Computed values

rhombohedral CsAcTe2 (space group R-3m); PET-MAD-S 1.6 (machine-learned potential); cell volume V (hexagonal axes, 12 atoms): 543.4 Å³; volume per atom: 45.28 Å³
tetragonal BaSrPb2O6 (space group P4/mmm); r²SCAN; cell volume: 155.5 Å³; number of atoms in the cell: 10
tetragonal Sr2Pd4As2SbP (space group P4mm); GGA-PBE; unit cell volume: 207.2 Å³; number of formula units Z: 1
monoclinic Na3Li2SbO5 (space group Cm); N12; unit cell volume: 262.5 Å³; number of atoms in the cell: 22
tetragonal Hf2SnAs3 (space group P-4m2); r²SCAN; unit cell volume: 120.7 Å³; number of formula units Z: 1
rhombohedral TaNb6Co6 (space group R-3m); GGA-PBEsol; unit-cell volume (hexagonal axes): 540.3 Å³; number of atoms in the cell: 39
monoclinic ZnNiAu2O6 (space group C2/c); r²SCAN+U; cell volume V: 463.6 Å³; number of atoms in the cell: 40
rhombohedral zinc tin nitride (space group R3m); MACE-MPA-0+D3(BJ) (machine-learned potential); conventional cell volume (hexagonal axes, 12 atoms): 165.2 Å³
tetragonal FeRhIr (space group P4mm); r²SCAN; unit cell volume: 80.46 Å³; number of atoms in the cell: 6; volume per atom: 13.41 Å³
galena (lead sulfide) (space group Fm-3m); LDA; volume of the unit cell (Z = 4): 199.8 Å³
hexagonal LaZnAs (space group P6_3/mmc); PET-MAD-S 1.6 (machine-learned potential); cell volume V (6 atoms): 135.8 Å³
HgAl3 (space group P-6m2); LDA; unit cell volume (4 atoms): 69.89 Å³; volume per atom: 17.47 Å³
Nb2MnFeIr2Al2 (space group P-4m2); r²SCAN; cell volume: 113.5 Å³; number of atoms in the cell: 8
trigonal BaCaMgBr6 (space group P-31c); r²SCAN+rVV10; volume of the unit cell: 608.8 Å³; number of formula units Z: 2; volume per atom: 33.82 Å³
rhombohedral NaNiAsO4 (space group R-3); r²SCAN+U; volume of the unit cell (hexagonal axes, Z = 6): 561.5 Å³
trigonal FeRhNi2 (space group P3m1); MACE-MPA-0 (machine-learned potential); unit cell volume: 49.40 Å³; number of formula units Z: 1
Ti4Mn3Fe (space group I4/mmm); SevenNet-0 (machine-learned potential); unit-cell volume: 423.3 Å³; number of formula units Z: 4
tetragonal Pt5GaP (space group P4/mmm); r²SCAN; volume of the unit cell (7 atoms): 105.5 Å³
tetragonal Mg2CdZnO4 (space group I-42m); MACE-MPA-0 (machine-learned potential); volume of the conventional unit cell: 212.7 Å³; number of formula units Z: 2
tetragonal EuRuIrAs2 (space group I-4m2); r²SCAN; conventional cell volume: 194.5 Å³; number of formula units Z: 2
tetragonal PbZnSSe (space group P4/mmm); GGA-PBEsol; cell volume (Z = 1): 89.25 Å³
WC-type NbN (space group P-6m2); r²SCAN; volume of the conventional unit cell: 21.72 Å³; number of formula units Z: 1
Ca2Ni3Ge2Si2 (space group P-4m2); r²SCAN; unit cell volume (9 atoms): 153.9 Å³
LiSnBr3 (space group P21/m); HSE; cell volume V (10 atoms): 334.9 Å³; volume per atom: 33.49 Å³